Task: estimate the r2SCAN with HSE06's shift result for Al0.44Ti0.33Si0.17La0.06O1.75 glass (remark: a learned potential made the glass).
Answer: calculated Tauc gap energy ET 4.34 eV and n (λ = 633 nm) 1.898

Task: estimate the r2SCAN with HSE06's shift result for amorphous Sb44Se56 (remark: a learned potential made the glass; this method failed a lab check: Tauc gap, between like materials).
Answer: calculated Tauc gap energy ET 1.166 eV

Q: What does r2SCAN with HSE06's shift give for amorphous Hf91Sc9 oxynitride with 44% N (remark: a learned potential made the glass)?
A: The calculated Tauc gap energy ET is 3.380 eV and the n (λ = 633 nm) is 2.445.

Q: What does r2SCAN with HSE06's shift give for Zr0.45Hf0.36Mg0.19O1.81 glass (remark: a learned potential made the glass)?
A: The calculated Tauc gap energy ET is 5.217 eV and the n (λ = 633 nm) is 2.097.

Task: estimate the r2SCAN with HSE06's shift result for Sn0.45Al0.28In0.27O1.725 glass (remark: a learned potential made the glass).
Answer: calculated Tauc gap energy ET 2.632 eV and n (λ = 633 nm) 1.982

Q: What does r2SCAN with HSE06's shift give for Si0.84Mg0.16O1.84 glass (remark: a learned potential made the glass)?
A: The calculated Tauc gap energy ET is 6.941 eV and the n (λ = 633 nm) is 1.488.

Q: What does r2SCAN with HSE06's shift give for Si0.77Zr0.14B0.09O1.955 glass (remark: a learned potential made the glass)?
A: The calculated Tauc gap energy ET is 6.216 eV and the n (λ = 633 nm) is 1.545.

Q: What does r2SCAN with HSE06's shift give for amorphous B53Mg27Zr20 oxide (remark: a learned potential made the glass)?
A: The calculated Tauc gap energy ET is 5.730 eV and the n (λ = 633 nm) is 1.727.

Task: estimate the r2SCAN with HSE06's shift result for amorphous Si56B24Sr20 oxide (remark: a learned potential made the glass).
Answer: calculated Tauc gap energy ET 6.675 eV and n (λ = 633 nm) 1.531

Task: estimate the r2SCAN with HSE06's shift result for Zr0.85Ti0.15O2 glass (remark: a learned potential made the glass).
Answer: calculated Tauc gap energy ET 4.462 eV and n (λ = 633 nm) 2.236

Q: What does r2SCAN with HSE06's shift give for Ge0.22As0.32Te0.16Se0.3 glass (remark: a learned potential made the glass; this method failed a lab check: Tauc gap, between like materials)?
A: The calculated Tauc gap energy ET is 1.102 eV.

Q: What does r2SCAN with HSE06's shift give for Si0.7K0.3O1.55 glass (remark: a learned potential made the glass)?
A: The calculated Tauc gap energy ET is 6.16 eV and the n (λ = 633 nm) is 1.468.

Q: What does r2SCAN with HSE06's shift give for Ge0.33Si0.33Te0.34 glass (remark: a learned potential made the glass; this method failed a lab check: Tauc gap, between like materials)?
A: The calculated Tauc gap energy ET is 0.743 eV.

Q: What does r2SCAN with HSE06's shift give for amorphous Al67Si21Ca12 oxynitride with 24% N (remark: a learned potential made the glass)?
A: The calculated Tauc gap energy ET is 5.181 eV and the n (λ = 633 nm) is 1.751.

Task: estimate the r2SCAN with HSE06's shift result for Y0.91Al0.09O1.5 glass (remark: a learned potential made the glass).
Answer: calculated Tauc gap energy ET 5.200 eV and n (λ = 633 nm) 1.961

Q: What does r2SCAN with HSE06's shift give for SiAlOxNy glass (Si:Al = 63:37, O:N = 65:35) (remark: a learned potential made the glass)?
A: The calculated Tauc gap energy ET is 5.413 eV and the n (λ = 633 nm) is 1.732.